Ca1 Cu1 F1 Te1 in P4/nmm by r2SCAN → total magnetic moment per atom 0.00 μB per atom
As1 N1 Sr3 in P63/mmc by a calculation of effective masses (r²SCAN on HSE06's structure, without spin-orbit coupling) → direction-averaged hole mass 0.30 m₀, conduction-band density of states effective mass 0.17 m₀, lightest principal electron mass 0.12 m₀, maximum directional electron effective mass 0.23 m₀, CB to CB+1 separation ΔE at the CBM k-point 0.62 eV, hole density-of-states effective mass 0.37 m₀
Ba2 Fe2 Li1 N3 in C2/c by r2SCAN → density 5.27 g/cm³, E_compound − E_competing phases -58 meV atom⁻¹, E_coh per atom 4.32 eV/atom
Er1 F5 Mg1 in P21/m by r2SCAN → density 4.68 g/cm³
Os1 P2 Ti1 in P21/m by r²SCAN+rVV10 → average volume per atom 14.7 Å³ per atom
Ca1 O10 U2 W1 in P1 by r2SCAN → density 7.04 g/cm³, E_coh per atom 6.52 eV/atom
Cs1 O1 Rb1 in F-43m, compare: mixture by PBEsol against the same mixture → PBEsol energy relative to the mixture of competing phases 48 meV atom⁻¹
InAl2N3 in Cmc21, -2% biaxial strain in the (001) plane by r2SCAN → average volume per atom 11.5 Å³ per atom
δ-BIBO by r2SCAN → formation energy -2.31 eV/atom
L12 Pd3Sn by PBEsol → modulus of rigidity (Hill average) 67.74 GPa, isotropic Young's modulus in the Voigt–Reuss–Hill (VRH) scheme 180.5 GPa, c11 246.8 GPa, c12 146.0 GPa, c44 82.57 GPa, νH 0.333
Al2 Ir1 Rh1 in P4/mmm, superlattice with a 2 + 2 repeat by RPBE (remark: doubtful) → electronic DOS in a window of about ±0.4 eV centered on the Fermi energy 0.285 states/eV per atom
Mg1 S2 Zn1 in I-42d by r2SCAN → average volume per atom 21.1 Å³ per atom